* Ti₂CuGa in I4/mmm, tetragonal: GGA-PBEsol lowest zone-center optical phonon frequency (negative if imaginary) 144.8 1/cm, phonon-induced electrical resistivity parallel to the basal plane at 300 K 19.49 μΩ-cm, 300 K lattice-scattering resistivity along c 32.69 μΩ-cm, total EPC strength λ 0.434, conduction-electron mean free path at 300 K 3.765 nm
* potassium tetrafluoroborate in I4̄2m, tetragonal: r2SCAN meta-GGA formation enthalpy -3.23 eV per atom; vs expt.: KBF4 (Pnma): formation enthalpy = -1887 kJ/mol (single crystal, 298 K, reaction calorimetry)
* RbMnBi in P4/nmm, tetragonal: r2SCAN+rVV10 me* 0.15 mₑ
* LiV₄O₅ in P1̄, triclinic: r2SCAN+U average volume per atom 9.5 A^3/atom
* NbSeBr in P6₃mc, hexagonal: r2SCAN+D4 calculated band gap 0.85 eV
* CsAc(CO₃)₂ in C2/c, monoclinic: r2SCAN meta-GGA average volume per atom 15.8 A^3/atom
* Li₃Fe₂O₅ in C2/m, monoclinic: r2SCAN+U magnetic moment per atom 0.00 μB/atom
* SrGaSiH in P3m1, trigonal, biaxial ε∥ = +1%, (0001) plane: GGA-PBEsol G_Hill 44.23 GPa, Young's modulus E in the Hill approximation 103.3 GPa, elastic modulus C11 145.1 GPa, elastic modulus C12 30.30 GPa, elastic modulus C13 22.87 GPa